At the r2SCAN level, ThMn4As4 (space group P2/m) shows a unit cell volume of 212.8 Å³ and a number of atoms in the cell of 9.